## Li3Tl2RhO6 in C2/m, monoclinic
r2SCAN shifted to the HSE06 gap results
computed absorption threshold measured from the band-gap energy: 0.44 eV
optical absorption edge at 10 μm⁻¹ (direct transitions only): 2.63 eV
linear absorption coefficient (direct transitions, 589 nm): 0.44 per μm
ideal solar cell efficiency for a 0.5 μm thick absorber with direct absorption only: 15.1 %

## SnSe in Cmcm, orthorhombic
r2SCAN+rVV10 shifted to the HSE06 gap results
computed absorption threshold measured from the band-gap energy: 0.85 eV
optical absorption edge at 10 μm⁻¹ (direct transitions only): 2.11 eV
ideal solar cell efficiency for a 0.5 μm thick absorber with direct absorption only: 12.2 %

## CaAcBiTe in R3m, rhombohedral
r2SCAN shifted to the HSE06 gap + spin-orbit coupling results
computed absorption threshold measured from the band-gap energy: 0.73 eV
optical absorption edge at 10 μm⁻¹ (direct transitions only): 1.65 eV
linear absorption coefficient (direct transitions, 589 nm): 22 per μm
ideal solar cell efficiency for a 0.5 μm thick absorber with direct absorption only: 3.9 %

## FeGa2VO6 in C2/c, monoclinic
r2SCAN+U shifted to the HSE06 gap results
computed absorption threshold measured from the band-gap energy: 0.19 eV
optical absorption edge at 10 μm⁻¹ (direct transitions only): 2.69 eV
linear absorption coefficient (direct transitions, 589 nm): 0.00 per μm
ideal solar cell efficiency for a 0.5 μm thick absorber with direct absorption only: 21.1 %

## CuAuS in Cmcm, orthorhombic
r2SCAN shifted to the HSE06 gap results
computed absorption threshold measured from the band-gap energy: 0.15 eV
optical absorption edge at 10 μm⁻¹ (direct transitions only): 2.12 eV
ideal solar cell efficiency for a 0.5 μm thick absorber with direct absorption only: 25.1 %

## C20H10ClFN2O in P-1, triclinic
r2SCAN+rVV10 shifted to the HSE06 gap results
computed absorption threshold measured from the band-gap energy: 0.00 eV
optical absorption edge at 10 μm⁻¹ (direct transitions only): 2.48 eV
linear absorption coefficient (direct transitions, 589 nm): 0.00 per μm
ideal solar cell efficiency for a 0.5 μm thick absorber with direct absorption only: 18.6 %

## IrSBr in Pmmn, orthorhombic
r2SCAN+rVV10 shifted to the HSE06 gap results
computed absorption threshold measured from the band-gap energy: 0.02 eV
ideal solar cell efficiency for a 0.5 μm thick absorber with direct absorption only: 32.5 %

## MnGa2S4 in Pm, monoclinic
r2SCAN shifted to the HSE06 gap results
computed absorption threshold measured from the band-gap energy: 0.87 eV
optical absorption edge at 10 μm⁻¹ (direct transitions only): 3.68 eV
linear absorption coefficient (direct transitions, 589 nm): 0.00 per μm
ideal solar cell efficiency for a 0.5 μm thick absorber with direct absorption only: 9.0 %

## KFe3F9 in Amm2, orthorhombic
r2SCAN+U shifted to the HSE06 gap results
computed absorption threshold measured from the band-gap energy: 0.11 eV
optical absorption edge at 10 μm⁻¹ (direct transitions only): 3.38 eV
linear absorption coefficient (direct transitions, 589 nm): 0.32 per μm
ideal solar cell efficiency for a 0.5 μm thick absorber with direct absorption only: 6.3 %

## GaI in I4/mmm
r2SCAN+rVV10 shifted to the HSE06 gap results
computed absorption threshold measured from the band-gap energy: 0.73 eV
optical absorption edge at 10 μm⁻¹ (direct transitions only): 2.79 eV
linear absorption coefficient (direct transitions, 589 nm): 0.11 per μm
ideal solar cell efficiency for a 0.5 μm thick absorber with direct absorption only: 11.7 %

## Na2CaPaS4 in P2/m
r2SCAN shifted to the HSE06 gap results
computed absorption threshold measured from the band-gap energy: 0.27 eV
optical absorption edge at 10 μm⁻¹ (direct transitions only): 4.74 eV
linear absorption coefficient (direct transitions, 589 nm): 0.024 per μm
ideal solar cell efficiency for a 0.5 μm thick absorber with direct absorption only: 12.9 %

## Na2YScTe4 in P2/m, monoclinic
r2SCAN shifted to the HSE06 gap + spin-orbit coupling results
computed absorption threshold measured from the band-gap energy: 0.67 eV
optical absorption edge at 10 μm⁻¹ (direct transitions only): 2.38 eV
linear absorption coefficient (direct transitions, 589 nm): 3.2 per μm
ideal solar cell efficiency for a 0.5 μm thick absorber with direct absorption only: 16.7 %